{"compound": "tetragonal VIr", "method": "DFT-LDA", "unit cell volume (2 atoms) [Å³]": 26.31}
{"compound": "Cu2InAlS4", "space_group": "P-3m1", "method": "GGA-PBE", "unit cell volume [Å³]": 168.6, "number of formula units Z": 1}
{"compound": "Ce2O2S", "space_group": "P-3m1", "method": "SevenNet-0 (machine-learned potential)", "unit cell volume (5 atoms) [Å³]": 91.41}
{"compound": "La6PdTe5", "space_group": "C2/m", "method": "r²SCAN+rVV10", "unit cell volume (24 atoms) [Å³]": 789.8}
{"compound": "Li5Al6H4", "space_group": "R-3m", "method": "r²SCAN+rVV10", "unit cell volume (hexagonal axes, 45 atoms) [Å³]": 531.0, "volume per atom [Å³]": 11.80}
{"compound": "Cd3Sn3S2Se4", "space_group": "P-3m1", "method": "HSE", "unit cell volume [Å³]": 289.2, "number of formula units Z": 1, "volume per atom [Å³]": 24.10}
{"compound": "HfZr2SnC4", "space_group": "P3m1", "method": "r²SCAN", "unit cell volume [Å³]": 129.9, "number of formula units Z": 1, "volume per atom [Å³]": 16.24}
{"compound": "AgCuIn6", "space_group": "C2/m", "method": "GGA-PBE", "unit cell volume (Z = 2) [Å³]": 406.5, "volume per atom [Å³]": 25.41}
{"compound": "CsInO2", "space_group": "R-3m", "method": "GGA-PBEsol", "unit cell volume (hexagonal axes, Z = 3) [Å³]": 201.0, "volume per atom [Å³]": 16.75}
{"compound": "VCl3", "space_group": "Fddd", "method": "r²SCAN+rVV10", "unit cell volume (Z = 16) [Å³]": 1452, "volume per atom [Å³]": 22.68}
{"compound": "Zn3GaFeO6", "space_group": "R3m", "method": "GGA-PBEsol", "unit cell volume (hexagonal axes, Z = 3) [Å³]": 357.8, "volume per atom [Å³]": 10.84}
{"compound": "Rb2PdF3Br", "space_group": "Amm2", "method": "HSE", "unit cell volume [Å³]": 333.2, "number of atoms in the cell": 14}
{"compound": "Ta2Hf2MoP5", "space_group": "P-6m2", "method": "AM05", "unit cell volume [Å³]": 159.2, "number of formula units Z": 1}
{"compound": "HgMgSe2", "space_group": "P3m1", "method": "PET-OMat-S (machine-learned potential)", "unit cell volume [Å³]": 462.2, "number of atoms in the cell": 16}
{"compound": "Sn2Mg2SSe3", "space_group": "P3m1", "method": "GGA-PBEsol", "unit cell volume (8 atoms) [Å³]": 236.8, "volume per atom [Å³]": 29.60}
{"compound": "Hf3CdC2", "space_group": "P6_3/mmc", "method": "PET-MAD-S 1.6 (machine-learned potential)", "unit cell volume [Å³]": 189.1, "number of atoms in the cell": 12}
{"compound": "InGaAl6B4As12", "space_group": "P1", "method": "GGA-PBE", "unit cell volume (24 atoms) [Å³]": 493.7, "volume per atom [Å³]": 20.57}
{"compound": "SmSbTe", "space_group": "P4/nmm", "method": "GGA-PBE", "unit cell volume (Z = 2) [Å³]": 181.7}
{"compound": "Cs2YAgAt6", "space_group": "Fm-3m", "method": "r²SCAN+rVV10", "unit cell volume (Z = 4) [Å³]": 1854}
{"compound": "CoAg", "space_group": "Pm-3m", "method": "MACE-MPA-0 (machine-learned potential)", "unit cell volume (Z = 1) [Å³]": 29.41}
{"compound": "Sc3CoIrSn", "space_group": "I4/mmm", "method": "r²SCAN", "remark": "doubtful: it relaxed to a cell whose proportions differ from the given one's by over 8%", "unit cell volume (24 atoms) [Å³]": 440.4}
{"compound": "SrLaFeSnO6", "space_group": "P21", "method": "r²SCAN+U", "unit cell volume (20 atoms) [Å³]": 256.2}
{"compound": "HgAl2Ga2Sb4Te", "space_group": "Pm", "method": "r²SCAN", "unit cell volume [Å³]": 606.1, "number of atoms in the cell": 20}
{"compound": "Ti3Mn2In", "space_group": "P4/mmm", "method": "r²SCAN", "unit cell volume [Å³]": 90.18, "number of atoms in the cell": 6}
{"compound": "Ca3Mg2Au2P4", "space_group": "P-3m1", "method": "DFT-LDA", "unit cell volume (11 atoms) [Å³]": 222.5}
{"compound": "Cs2Sc(HPO3)2F", "space_group": "P-3m1", "method": "r²SCAN", "unit cell volume (14 atoms) [Å³]": 243.3, "volume per atom [Å³]": 17.38}
{"compound": "TiSn3S4Se4", "space_group": "Pm", "method": "rev-vdW-DF2", "unit cell volume [Å³]": 289.2, "number of atoms in the cell": 12}
{"compound": "LiBiO2", "space_group": "Cc", "method": "r²SCAN+rVV10", "unit cell volume (Z = 4) [Å³]": 223.0}
{"compound": "Ga2Al2SbAs3", "space_group": "R3m", "method": "PET-MAD-S 1.6 (machine-learned potential)", "unit cell volume (hexagonal axes, 24 atoms) [Å³]": 584.0, "volume per atom [Å³]": 24.33}
{"compound": "Tl2SeO4", "space_group": "Pnma", "method": "PBE+D3", "remark": "D3 may have made this false", "unit cell volume [Å³]": 579.9, "number of formula units Z": 4}
{"compound": "AsI3", "space_group": "R-3", "method": "AM05", "remark": "it relaxed far from the starting structure", "unit cell volume (hexagonal axes) [Å³]": 1583, "number of atoms in the cell": 24}
{"compound": "SnPt2SeS2", "space_group": "C2/m", "method": "PET-OMat-S (machine-learned potential)", "unit cell volume (24 atoms) [Å³]": 512.5, "volume per atom [Å³]": 21.35}